Compound; Space group; Method; Remark; Result; experiment
SiB4O8; I-4; r2SCAN; -; "density 1.89 g/cm³; energy above competing phases 51 meV/atom; cohesive energy 6.62 eV/atom"; -
marcasite-type sodium hyperoxide; -; r2SCAN+rVV10; -; "density 2.37 g/cm³; energy above competing phases -30 meV/atom; cohesive energy 3.17 eV/atom"; density = 2.25 g/cm³ (marcasite type (III), below -77 C)
hexagonal AlC2GaTi4; P-6m2; r2SCAN; -; "density 4.709 g/cm³; mean distance to the nearest neighbour 2.294 Å; lattice constant a 3.064 Å; lattice constant c 13.54 Å; mean distance from the Ga site to its 12 nearest neighbours 2.944 Å"; -
Mn(SO4)2; C2/m; r2SCAN+U+rVV10; -; density 3.23 g/cm³; -
tetragonal AlO4Zn3; I-42m; r2SCAN; -; "density 5.064 g/cm³; mean distance to the nearest neighbour 1.885 Å; lattice constant a 4.561 Å; lattice constant c 9.053 Å; mean distance from the Al site to its 4 nearest neighbours 1.794 Å"; -
a-La2O3-SiO2-MgO (molar ratio 34.2:55:10.7); -; a learned potential; -; "density 4.724 g/cm³; number density 68.364 atoms/nm³; mean coordination of the cations 5.782"; -
amorphous TiO2-doped SiO2 (8 mol% TiO2); -; a learned potential; -; "density 2.200 g/cm³; number density 64.465 atoms/nm³; mean coordination of the cations 4.015"; -
amorphous Hf66Zr26La8 oxide; -; r2SCAN+rVV10; a learned potential made the glass; "density 8.115 g/cm³; Young's modulus 148.199 GPa; mean coordination of the cations 6.450; mean bond length 2.145 Å; formation energy -3.729 eV/atom"; -
monoclinic CoO4Te; P2_1/c; r2SCAN+U; -; "density 6.18 g/cm³; energy above competing phases -74 meV/atom"; -
cubic AuGe4P3; P-43m; r2SCAN+rVV10; -; "density 5.42 g/cm³; energy above competing phases 215 meV/atom; cohesive energy 3.69 eV/atom; states at Fermi level 0.21 per eV per atom"; -
Cu2VO3; C2/m; r2SCAN+U; -; "density 5.63 g/cm³; energy above competing phases 59 meV/atom; states at Fermi level 0.22 per eV per atom"; -
monoclinic O9V3Zr; Cc; r2SCAN+U; -; "density 2.92 g/cm³; energy above competing phases 49 meV/atom"; -
trigonal B4Hf2Hg4MgTi2; P-3m1; PBEsol; -; "density 11.29 g/cm³; energy above competing phases 19 meV/atom; states at Fermi level 0.33 per eV per atom"; -
a-S36Te33Ge31; -; r2SCAN+rVV10; a learned potential made the glass; density 4.11 g/cm³; -
tetragonal cadmium carbodiimide (CdCN2); I-42d; r2SCAN; -; "density 3.79 g/cm³; energy above competing phases 59 meV/atom; cohesive energy 4.53 eV/atom"; -
monoclinic ruthenium tetraphosphide (RuP4); P2_1/c; r2SCAN; -; "density 4.75 g/cm³; energy above competing phases 7 meV/atom; cohesive energy 4.49 eV/atom"; RuP4 (r (CdP4 type), P21/c): density = 4.86 g/cm³ (298 K, X-ray density)